DFT-r2SCAN predicts that Ba3Ga3Ge2TaO14 (P321, no. 150) has a volume of the unit cell (23 atoms) of 338.1 Å³ and a volume per atom of 14.70 Å³.
DFT-PBE predicts that Os2Ta2Ti (R-3m, no. 166) has a unit cell volume (hexagonal axes, Z = 6) of 480.0 Å³.
DFT-HSE06 gives In7Ti (Fm-3m, no. 225) a unit-cell volume (Z = 4) of 757.1 Å³.
DFT-r2SCAN gives TlNi2Se2 (I4/mmm) a cell volume V of 202.2 Å³, a number of formula units Z of 2 and a volume per atom of 20.22 Å³.